First-principles data

We ran r2SCAN+U on triclinic Ra$_{2}$V$_{3}$HP$_{6}$O$_{22}$ (P$\bar{1}$, triclinic) and found that its 3d orbital population per V atom (occupied states) is 3.0, its occupied V 3d band center relative to the valence band maximum is -2.30 eV, its 1s orbital population per H atom (occupied states) is 0.4, its occupied H 1s band center relative to the valence band maximum is -9.48 eV, its 3p orbital population per P atom (occupied states) is 1.1 and its occupied P 3p band center relative to the valence band maximum is -6.83 eV. When rhombohedral MgCo$_{2}$BiO$_{6}$ (magnesium cobalt bismuth oxide) (R3, rhombohedral) (under 12 GPa pressure) is calculated with r²SCAN, the calculated E$_{gap}$ is 0.00 eV. We ran r2SCAN+rVV10 shifted to the HSE06 gap on monoclinic C$_{14}$H$_{10}$ClN$_{3}$Pd (C2/c, monoclinic) and found that its index of refraction at 589 nm for light polarized 41° from the c-axis is 1.64, its RI at 589 nm (along b) is 2.27 and its refractive index at 589 nm in a direction 30° from the a axis is 2.67. When Y2PtAs2 (P63mc) is calculated with r²SCAN, the C$_{11}$ is 182 GPa, the C$_{12}$ is 104 GPa, the C$_{13}$ is 62.6 GPa, the C$_{33}$ is 119 GPa and the C$_{44}$ is 51.5 GPa. When Dy3OsSi3 (C2/m) is calculated with r²SCAN, the average vacancy-set energy is 2.02 eV. We ran r2SCAN+rVV10 and r2SCAN on AgGaTeSe (Cc) and found that its C$_{11}$ is 82.7 GPa, its C$_{12}$ is 35.6 GPa, its C$_{13}$ is 47.7 GPa, its C$_{22}$ is 83.4 GPa, its C$_{23}$ is 47.9 GPa and its C$_{33}$ is 64.2 GPa. We ran r²SCAN on a random alloy of In0.5Dy1.5O3 (Ia-3) and found that its enthalpy of mixing is 25.7 meV per atom, its interaction parameter Ω is 0.342 eV per shared site, its crystal density is 8.02 g/cm3 and its excess volume relative to Vegard's law is 0.2 %. We ran r²SCAN on RhGa2 (Pnma) and found that its K$_{0}$ is 141 GPa.